ordered IrSn0.75Si0.25 (space group Pm) by DFT-r2SCAN => unscreened Drude ħω_p 5.18 eV, unscreened plasma energy (minimum over polarisation directions) 3.63 eV, lowest bulk plasmon energy 18.42 eV, −Re(ε)/Im(ε) at a wavelength of 633 nm 0.14, solar-weighted absorptance of an optically thick sample 44 %, T_lum (film thickness 10 nm) 29 %
MoTiP2 (space group Imm2) by DFT-r2SCAN => titanium electric field gradient (V_zz) 2.31 ×10²¹ V/m², (V_xx − V_yy)/V_zz at the Ti site 0.53, magnitude of the Ti quadrupole coupling constant 13.8 MHz, Ti NQR frequency ν_NQR (highest line) 2.87 MHz, molybdenum electric field gradient (V_zz) -4.75 ×10²¹ V/m², (V_xx − V_yy)/V_zz at the Mo site 0.89
ErPdIn (space group P-62m) by DFT-r2SCAN => L* 75, yellowness (b*) -2, CIE 1976 a,b chroma 2
ThKF5 (space group C2/c) by DFT-r2SCAN => F 2p orbital occupancy per atom 5.5, occupied F 2p band center relative to the valence band maximum -1.21 eV
MnGe3Br8 (space group R-3m) by r²SCAN+U+rVV10 shifted to the HSE06 gap => photon energy hν at the 1 per micron onset of direct absorption 3.43 eV, computed absorption onset relative to the band gap 0.20 eV, photon energy hν at the 10 per micron onset of direct absorption 3.79 eV, α at 589 nm (direct transitions only) 0.00 per μm, η_max of an ideal 0.5 μm thick solar cell (direct transitions only) 1.5 %
ZnHg5S4Te2 (space group P3m1) by DFT-PBEsol => computed bandgap energy 0.00 eV
CuIn3Sb2Te2 (space group P-4m2) by HSEsol, of the electrons alone, at long wavelengths => optical birefringence 0.002, index of refraction 3.425
Lu5Ge3 (space group P63/mcm) by SCAN => unit-cell parameter a 8.194 angstrom, c 6.134 angstrom; vs experimental value: a = 8.24, c = 6.17 Å (hexagonal)
Ni3Pt3Ge2Si (space group P-62m) by DFT-PBEsol => mean atomic volume 13.1 Å³ per atom
Co3IrTe8 (space group C2/m) by r²SCAN+rVV10 => average Bader volume per Co atom 12.2 Å3, average Bader volume per Ir atom 19.9 Å3, average Bader volume per Te atom 27.5 Å3
YTbGeBr2 (space group P3m1) by r²SCAN+rVV10 => enthalpy of formation -1.70 eV atom⁻¹
Au2MgF8 (space group I-4) by DFT-r2SCAN => computed smallest direct gap 2.75 eV, computed band gap with SOC 2.61 eV
Zn3BN3 (space group R3c) by DFT-r2SCAN => enthalpy of formation -0.28 eV atom⁻¹
Nb2O5 (space group C2/m) by DFT-r2SCAN (remark: without LO-TO splitting) => ω_max(Γ) 968 cm⁻¹; vs experimental value: highest zone-centre phonon 995 cm⁻¹ (N, 298 K)
Ga5Co (space group I4/mcm) by DFT-r2SCAN => average Bader volume per Co atom 13.3 Å3, average Bader volume per Ga atom 16.0 Å3
In3PS3 (space group Pmn21) by r²SCAN+rVV10 => average Bader volume per In atom 19.8 Å3, average Bader volume per P atom 28.7 Å3, average Bader volume per S atom 31.9 Å3
GaAcO3 (space group Pm-3m) by DFT-r2SCAN => average partial charge on gallium by Bader partitioning 2.00 e, average partial charge on actinium by Bader partitioning 2.29 e, average partial charge on oxygen by Bader partitioning -1.43 e
CsCl-type CoSi (space group Pm-3m), at 600 K by DFT-r2SCAN (remark: These force constants put the top of the spectrum at 397 cm⁻¹, where frozen waves give 421, so the fit is doubtful; metallic, and in good metals electrons carry most of the heat; the lattice part leaves out scattering by electrons, so may be too high) => phonon thermal conductivity 5.1 W m⁻¹ K⁻¹, isotopically pure lattice thermal conductivity 5.1 W m⁻¹ K⁻¹, κ_lat (grain size 100 nm) 4.6 W m⁻¹ K⁻¹, lattice heat diffusivity 1.3 mm²/s, C_V 3.79 MJ/(m³ K), C_v-weighted anharmonic phonon linewidth as % of frequency 3.1
V4Rh4Ga2BiSb (space group I-4) by PET-MAD-S 1.6 (machine-learned potential) => enthalpy of formation -0.29 eV atom⁻¹
InZn2Rh4Ti (space group P4/mmm) by DFT-r2SCAN => volume-normalized absorption cross section of a small nanosphere in water (400–700 nm) 10 μm²/μm³, volume-normalized absorption cross section of a small nanosphere in water (700–1350 nm) 4.3 μm²/μm³
WOF3 (space group Cmcm), +1.6% biaxial strain parallel to (100) by r²SCAN+rVV10 => b 5.602 angstrom, c 5.586 angstrom, mass per unit volume 6.741 g/cm^3, mean nearest-neighbour distance 1.904 angstrom, min. W–1NN distance 1.852 angstrom, longest center-to-vertex distance in the W coordination polyhedron 2.101 angstrom
SnZnSiO5 (space group P21/m) by DFT-HSE06 => mean atomic volume 13.4 Å³ per atom
TiK2Br4I2 (space group C2/m) by SOGGA11-X => computed largest energy gap near the Fermi level 4.180 eV, computed E_LUMO − E_HOMO 4.180 eV
BaCdSbF (space group P4/nmm), holes by HSE06 with spin–orbit coupling => S at carrier concentration 1e+18 cm⁻³ and T = 600 K 522 μV K⁻¹, S at carrier concentration 1e+19 cm⁻³ and T = 600 K 334 μV K⁻¹, S at carrier concentration 1e+20 cm⁻³ and T = 600 K 152 μV K⁻¹, S at carrier concentration 1e+21 cm⁻³ and T = 600 K 65 μV K⁻¹